r²SCAN predicts that Hf3AgGa2 (P4/mmm, no. 123) (remark: without LO-TO splitting) has a highest-frequency Γ mode without LO–TO splitting of 204 1/cm.
r²SCAN predicts that In4GaSb5 (Imm2, no. 44) (biaxially strained by +2.4% in the (001) plane) has a softest optical mode frequency at q = 0 (negative if unstable) of 39.64 1/cm.
r2SCAN+U predicts that Mn8O10Cl3 (P1, no. 1) has a net magnetic moment μ of 0.00 μB/atom.
r2SCAN+rVV10 gives the interface between Rh (111) and Si3N4 (0001) (β-silicon nitride type) (remark: this method failed its lab check) a work of separation of 2.71 J/m2, a min(W_sep, 2γ_metal) of 2.71 J/m2 and a θc of 89 degrees.